| formula | symmetry | case | functional | remark | substitution energy [eV] |
|---|---|---|---|---|---|
| Ti₂Nb₄Co₇ | R3m | Al_Ti (15-fold site), 1 in every 8 substituted | PET-OMat-S (machine-learned potential) | - | -0.06 |
| Nb5Ru | C2/m | Sc substituting for Nb (site 1 of 3), 1 in 20 | r²SCAN | - | 0.11 |
| SrPt2ZnIn | I-4m2 | Cd substituting for Zn, 1 in 5 | WC | doubtful: it includes the strain energy of another functional's geometry | 0.12 |
| Hf₅NbN₆ | P6̄m2 | O_N (site 3 of 3), 1 in every 24 substituted | HSE | - | -0.99 |
| K2NiF4-type Ca₂SiO₄ | - | Sn_Si, 1 in every 9 substituted | r²SCAN | - | 4.73 |
| Sc₂In₃GaN₆ | Cm | As_N (site 6 of 6), 1 in every 24 substituted | HSE | doubtful: it includes the strain energy of another functional's geometry | 3.85 |
| La2AsSb | R-3m | Sn substituting for Sb, 1 in 7 | GGA-PBEsol | - | 1.49 |
| PtAu₂ | I4/mmm | Ni_Pt, 1 in every 9 substituted | r²SCAN+rVV10 | - | 0.26 |
| Rh₃S₈ | R3̄ | P_S (4-fold site), 1 in every 24 substituted | MS-B86bl | doubtful: it includes the strain energy of another functional's geometry | -1.43 |
| In₄AlP₃As₂ | Cm | Se_As, 1 in every 6 substituted | r²SCAN+SOC | - | 0.46 |
| K₂PbO₃ | Cmc2₁ | Sc_Pb, 1 in every 6 substituted | GGA-PBEsol | - | -4.48 |
| GaAlS₂Se | Cm | Si_Al, 1 in every 6 substituted | r²SCAN+rVV10 | doubtful: it includes the strain energy of another functional's geometry | 3.12 |
| rock-salt InTe | - | Pb_In, 1 in every 16 substituted | DFT-LDA | - | 0.10 |
| Ti₂Pd₂InGa | P6̄m2 | Mg_Ti, 1 in every 12 substituted | GGA-PBEsol | doubtful | 0.33 |
| β-Al₂TiO₅ | Cmcm | Sn_Al, 1 in every 12 substituted | AM05 | doubtful: it includes the strain energy of another functional's geometry | 5.21 |
| L12 Ni₃Fe | Pm3̄m | Rh_Fe, 1 in every 8 substituted | r²SCAN+rVV10 | - | 0.86 |